First-principles data

MACE-MPA-0 (machine-learned potential) run on U2RhCd8 (P4/mmm) finished: volume of the unit cell = 263.3 Å³, number of formula units Z = 1